Computed values

1. ZnCu14Pt (No. 38): r2SCAN meta-GGA N_5d(EF) of Pt in states/(eV·Pt atom) 0.20, N_3d(EF) of Cu in states/(eV·Cu atom) 0.090, N_3d(EF) of Zn in states/(eV·Zn atom) 0.008
2. Fe5MnHf2B2 (No. 127): r2SCAN meta-GGA DOS at EF 0.49 per eV per atom
3. As2O2Te (I4/mmm): GGA-PBEsol lowest zone-centre optic mode frequency (negative when imaginary) -192.3 cm^-1
4. CsK2V3F12 (P-1): r2SCAN+U magnetization M 0.33 μ_B/atom
5. TcLi6O6 (No. 2): r2SCAN meta-GGA saturation magnetization 0.094 T, spin polarization of the density of states at the Fermi level 100 %
6. PtGdPO (No. 129): r2SCAN meta-GGA magnetization M 1.74 μ_B/atom
7. GaTl2Ho5 (No. 140): r2SCAN meta-GGA density 10.15 g/cm^3, energy relative to competing phases -2 meV/atom, DOS(EF) 0.48 per eV per atom
8. BaThSbS (P4/nmm), (001) surface: r2SCAN+rVV10 surface energy per unit area 0.46 J m⁻²
9. Mn5Ge3 (P63/mcm): r2SCAN meta-GGA density 7.27 g/cm^3, energy relative to competing phases -31 meV/atom, cohesive energy of the solid 3.66 eV atom⁻¹, DOS(EF) 0.41 per eV per atom
10. L10 iron platinum (No. 123), (201) surface: r2SCAN meta-GGA surface energy per unit area 2.16 J m⁻²
11. ZrTiN (Pmmn): r2SCAN meta-GGA F_vib(50 K) 58 meV/atom, F_vib(100 K) 57 meV/atom, F_vib(200 K) 47 meV/atom, F_vib(298 K) 29 meV/atom, F_vib(600 K) -64 meV/atom, F_vib(1000 K) -245 meV/atom
12. NaCl-type strontium monotelluride, Te vacancy, optimal growth conditions for forming the defect: r2SCAN+rVV10 with HSE06 band edges (remark: further charges may be stable) ΔEf(q = +2) with the Fermi energy at the VBM -2.47 eV, ΔEf(q = +1) with the Fermi energy at the VBM -1.46 eV, ΔEf(q = 0) with the Fermi energy at the VBM 0.59 eV
13. PbAuSm (No. 194): HSE06 hybrid DFT (remark: 4f levels left out) theoretical band gap 0.00 eV
14. In8CuAg3 (No. 89), neutral Ag interstitial, simulation box of 24 atoms: GGA-PBEsol mean density of states in a window of roughly ±0.4 eV centred on EF 0.337 states/eV per atom
15. AlLi3SiO5 (No. 33): r2SCAN meta-GGA largest electro-optic tensor element rij 1.98 pm/V, maximum electro-optic figure of merit n³r 8.47 pm/V, largest n³r divided by the dielectric constant along the field 1.26 pm/V
16. Sn15Cu48Ir (No. 42): r2SCAN meta-GGA magnetization M 0.00 μ_B/atom
17. Hf2B3 (No. 63): r2SCAN meta-GGA ε1 at 633 nm 6.0, imaginary permittivity ε″ at 633 nm 16
18. MnCsI2Cl (No. 123): r2SCAN+U+rVV10 ΔE_hull 48 meV/atom, density 4.57 g/cm^3, E_form (SOC) -1.440 eV atom⁻¹
19. B2CSe (I-42d): GLLB-SC electron effective mass 0.34 m_0
20. YLaAsTe (No. 160): r2SCAN+rVV10 theoretical Eg^SOC 0.00 eV
21. ZrHf2N2 (No. 160): PET-OMat-S (machine-learned potential) compression modulus 188 GPa
22. Ni3Ti5 (No. 123), (001) in-plane biaxial strain of -1.2%: GGA-PBEsol mean density of states in a window of roughly ±0.2 eV centred on EF 1.077 states/eV per atom, energy relative to the unstrained structure 1.710 meV/atom, average in-plane stress (σxx + σyy)/2 (tensile > 0) -1.429 GPa
23. ZrSe2 (P21/m): r2SCAN shifted to the HSE06 gap refractive index at 589 nm at 12° to the c axis 3.82, refractive index nb at 589 nm 4.31, n(589 nm) at 30° from the a axis 4.75
24. GaSc3O (No. 12): r2SCAN meta-GGA number of electrons in occupied 2p states per O atom 4.9, centre of gravity of the occupied O 2p states with respect to the Fermi energy -6.47 eV
25. YF3(010) (Pnma)/La2Zr2O7(110) (Fd-3m) stack: r2SCAN+rVV10 with HSE06 band edges valence band lineup (YF3 measured from La2Zr2O7) -3.22 eV, conduction band lineup (YF3 measured from La2Zr2O7) 1.55 eV
26. SrSnO3 (P21/m), H substituting for O (site 2 of 3), 1 in 18: HSE06 hybrid DFT cell length a 6.413 Å, cell length b 3.986 Å, c lattice constant 6.880 Å, relative change in mean atomic volume -1.171 %
27. Sr9O7 (No. 164), spin-orbit: if heavy: phonons alone in r2SCAN, at 300 K phonon-limited electrical resistivity at 300 K (r2SCAN, including any spin-orbit correction) 64.27 μΩ cm, electron λ_mfp (300 K, r2SCAN, any SOC correction applied) 12.1 nm
28. Pt2HfTe6 (No. 148): vdW-DF3-opt2 (remark: doubtful: it relaxed to a cell whose proportions differ from the given one's by over 8%) V/N 27.7 Å³/atom
29. IrNiTi4 (No. 123): r2SCAN meta-GGA interband ε2 at 3 eV 17, interband ε2 at 5 eV 10
30. RhThSiH (No. 129): r2SCAN meta-GGA ωp 3.18 eV, square root of the mean-square Fermi velocity 3.97 ×10⁵ m/s, bulk resistivity × electron mean free path 21.6 ×10⁻¹⁶ Ω m², smallest principal plasma frequency 3.05 eV, maximum plasma frequency 3.24 eV, ρλ product along the best axis 19.5 ×10⁻¹⁶ Ω m²
31. ReNb8 (No. 139), at a pressure of 4 GPa: PET-OMat-S (machine-learned potential) V/N 17.5 Å³/atom
32. Sn7CeO16 (No. 14), temperature: 300: r2SCAN meta-GGA lattice thermal conductivity κL in the c direction at 300 K from the phonon BTE with the r2SCAN functional 6.57 W m-1 K-1